First-principles data

Formula & Space group & Case & Theory & Computed band gap [eV] & measured \\
\hline
ZrTiN2 & P4/nmm & 2 + 2 superlattice & GGA-PBEsol & 0.0 & - \\
rhombohedral ordered In$_{0.5}$Al$_{0.5}$N & R-3m, rhombohedral & +2% biaxial strain in the (0001) plane, other dimensions held & LAK & 2.4 & In0.5Al0.5N (alloy, wurtzite, P63mc): optical gap 2.56 eV (film, sputtered on sapphire, degenerate n-type 10^20-10^21 cm-3, Burstein-Moss shifted) \\
rhombohedral rubidium hexafluoroarsenate(V) & R-3, rhombohedral & (11-20) face, 3.8 Å film & PBEsol+D3(BJ) & 5.8 & - \\
tetragonal Hg$_2$PbF$_6$ & I4/mmm, tetragonal & - & HSE & 2.6 & - \\
tetragonal Ir$_4$RhOs$_4$ & I4/mmm, tetragonal & - & GGA-PBE & 0.0 & - \\
tetragonal ditantalum silicide & I4/mcm, tetragonal & - & r²SCAN & 0.0 & band gap 0 eV (metallic, no gap) \\
AlN & Fm-3m & -3% biaxial strain in the (001) plane & GGA-PBE & 4.4 & unstrained AlN (2H, P63mc): band gap 6.2 eV (300 K) \\
hexagonal TaSrAsO$_6$ & P-6c2, hexagonal & - & HSE & 4.3 & - \\